Calculated properties

Calculations on Ba2PI in R-3m with HSE06@PBE yield a calculated band gap of 1.89 eV.
Calculations on zincblende SiGe (pressure: 1 GPa) with PBE0 yield a calculated band gap of 1.85 eV. Experimentally, Si0.5Ge0.5 (alloy, amorphous) has an optical gap of 1.43 eV (film, hydrogenated a-Si,Ge:H, about 50 at.% Ge, magnetron sputtered, Tauc plot).
Calculations on Pd3Cd4Ga in I4/mcm with r²SCAN yield a calculated band gap of 0.00 eV.
Calculations on Cs2Al2Si3O10 in Fdd2 with HSE yield a calculated band gap of 6.59 eV.
Calculations on LiLuO2 in R-3m with HSE yield a calculated band gap of 6.02 eV.
Calculations on KBiHf₂O₆ (potassium bismuth hafnium oxide) in #25 (+3% uniaxial deformation along [100]) with GGA-PBEsol yield a calculated band gap of 3.17 eV.
With HSE, we obtain for MgCN₂ in #166 a calculated band gap of 5.15 eV.
With r2SCANh, we obtain for Ba2LuNbO6 in Fm-3m a calculated band gap of 4.40 eV.